ordered Mg0.5Zn2.5Au (Immm) by r2SCAN => energy above hull 87 meV/atom, cohesive energy 2.15 eV/atom, states at Fermi level 0.28 per eV per atom, unenhanced Sommerfeld coefficient 2.64 mJ/(mol K²), density 9.08 g/cm³, formation energy with spin-orbit coupling -0.175 eV/atom
Al23B50 (P-1) by r2SCAN => energy above hull 0.0 meV/atom, cohesive energy 5.44 eV/atom, states at Fermi level 0.09 per eV per atom, unenhanced Sommerfeld coefficient 15.3 mJ/(mol K²), density 3.09 g/cm³
MgCo4In6 (I-42m) by r2SCAN => energy above hull 65 meV/atom, cohesive energy 3.16 eV/atom, states at Fermi level 0.24 per eV per atom, unenhanced Sommerfeld coefficient 6.2 mJ/(mol K²), density 7.36 g/cm³
VFeAs2 (Pmn21) by r2SCAN => energy above hull 26 meV/atom, cohesive energy 4.12 eV/atom, states at Fermi level 0.25 per eV per atom, unenhanced Sommerfeld coefficient 2.32 mJ/(mol K²), density 7.15 g/cm³
Zr2AuZn (I4/mmm) by r2SCAN => energy above hull 64 meV/atom, cohesive energy 4.47 eV/atom, states at Fermi level 0.72 per eV per atom, unenhanced Sommerfeld coefficient 6.76 mJ/(mol K²), density 9.71 g/cm³, formation energy with spin-orbit coupling -0.422 eV/atom
Ba2CaGa2 (R-3m) by r2SCAN => energy above hull 49 meV/atom, cohesive energy 2.74 eV/atom, states at Fermi level 0.46 per eV per atom, unenhanced Sommerfeld coefficient 5.45 mJ/(mol K²), density 4.41 g/cm³
AgAu3Ga (P21/m) by r2SCAN => energy above hull 67 meV/atom, cohesive energy 3.26 eV/atom, states at Fermi level 0.31 per eV per atom, unenhanced Sommerfeld coefficient 3.65 mJ/(mol K²), density 14.62 g/cm³, formation energy with spin-orbit coupling -0.062 eV/atom
TiCoRhSi (F-43m) by r2SCAN => energy above hull 40 meV/atom, cohesive energy 5.67 eV/atom, states at Fermi level 0.11 per eV per atom, unenhanced Sommerfeld coefficient 1.08 mJ/(mol K²), density 7.67 g/cm³
Ta5SnB2 (I4/mcm) by r2SCAN => energy above hull 57 meV/atom, cohesive energy 7.36 eV/atom, states at Fermi level 0.33 per eV per atom, unenhanced Sommerfeld coefficient 6.32 mJ/(mol K²), density 14.35 g/cm³, formation energy with spin-orbit coupling -0.444 eV/atom
Mg2Rh5Ge (Pbam) by r2SCAN => energy above hull 72 meV/atom, cohesive energy 4.74 eV/atom, states at Fermi level 0.72 per eV per atom, unenhanced Sommerfeld coefficient 13.52 mJ/(mol K²), density 9.35 g/cm³
MnCuAu4 (P4/mmm) by r2SCAN => energy above hull 29 meV/atom, cohesive energy 3.62 eV/atom, states at Fermi level 0.30 per eV per atom, unenhanced Sommerfeld coefficient 4.32 mJ/(mol K²), density 15.45 g/cm³, formation energy with spin-orbit coupling -0.156 eV/atom
CaRh5As2 (Immm) by r2SCAN => energy above hull 65 meV/atom, cohesive energy 4.94 eV/atom, states at Fermi level 0.57 per eV per atom, unenhanced Sommerfeld coefficient 10.72 mJ/(mol K²), density 8.95 g/cm³
Ni2PtGa (P4/mmm) by r2SCAN => energy above hull 0.0 meV/atom, cohesive energy 4.85 eV/atom, states at Fermi level 0.46 per eV per atom, unenhanced Sommerfeld coefficient 4.32 mJ/(mol K²), density 12.7 g/cm³, formation energy with spin-orbit coupling -0.383 eV/atom
TaMnB (P-62m) by r2SCAN => energy above hull 19 meV/atom, cohesive energy 6.36 eV/atom, states at Fermi level 0.35 per eV per atom, unenhanced Sommerfeld coefficient 2.49 mJ/(mol K²), density 12.49 g/cm³, formation energy with spin-orbit coupling -0.573 eV/atom
alpha-VIr (Cmmm) by r2SCAN => energy above hull 0.0 meV/atom, cohesive energy 6.50 eV/atom, states at Fermi level 0.40 per eV per atom, unenhanced Sommerfeld coefficient 1.90 mJ/(mol K²), density 14.86 g/cm³, formation energy with spin-orbit coupling -0.601 eV/atom
K7ZrP4 (Pmn21) by r2SCAN+rVV10 => energy above hull 2 meV/atom, cohesive energy 2.82 eV/atom, states at Fermi level 0.79 per eV per atom, unenhanced Sommerfeld coefficient 22.4 mJ/(mol K²), density 2.20 g/cm³
La2YRh9 (R-3m) by r2SCAN => energy above hull 32 meV/atom, cohesive energy 5.62 eV/atom, states at Fermi level 0.99 per eV per atom, unenhanced Sommerfeld coefficient 27.8 mJ/(mol K²), density 10.06 g/cm³
VCrMn3 (Cmcm) by r2SCAN => energy above hull 0.0 meV/atom, cohesive energy 3.67 eV/atom, states at Fermi level 0.37 per eV per atom, unenhanced Sommerfeld coefficient 4.40 mJ/(mol K²), density 6.31 g/cm³
Cu2AlSe2S (Cc) by r2SCAN => energy above hull 16 meV/atom, cohesive energy 3.86 eV/atom, states at Fermi level 0.57 per eV per atom, unenhanced Sommerfeld coefficient 7.98 mJ/(mol K²), density 4.73 g/cm³
Hf2Ir2Sn (P4/mbm) by r2SCAN => energy above hull 60 meV/atom, cohesive energy 6.88 eV/atom, states at Fermi level 0.15 per eV per atom, unenhanced Sommerfeld coefficient 1.70 mJ/(mol K²), density 15.29 g/cm³, formation energy with spin-orbit coupling -0.832 eV/atom
Li2TiOsO6 (R3) by r2SCAN => energy above hull 37 meV/atom, cohesive energy 5.43 eV/atom, states at Fermi level 0.29 per eV per atom, unenhanced Sommerfeld coefficient 6.7 mJ/(mol K²), density 5.90 g/cm³, formation energy with spin-orbit coupling -2.133 eV/atom
CaCuAu11 (C2/m) by r2SCAN => energy above hull 21 meV/atom, cohesive energy 3.56 eV/atom, states at Fermi level 0.25 per eV per atom, unenhanced Sommerfeld coefficient 7.7 mJ/(mol K²), density 15.6 g/cm³, formation energy with spin-orbit coupling -0.201 eV/atom
VPd6Bi (P4/mmm) by r2SCAN => energy above hull 9 meV/atom, cohesive energy 4.19 eV/atom, states at Fermi level 0.56 per eV per atom, unenhanced Sommerfeld coefficient 10.56 mJ/(mol K²), density 11.71 g/cm³, formation energy with spin-orbit coupling -0.226 eV/atom
Y8Ge3PSe3 (R-3m) by r2SCAN+rVV10 => energy above hull 77 meV/atom, cohesive energy 5.45 eV/atom, states at Fermi level 0.30 per eV per atom, unenhanced Sommerfeld coefficient 10.5 mJ/(mol K²), density 5.15 g/cm³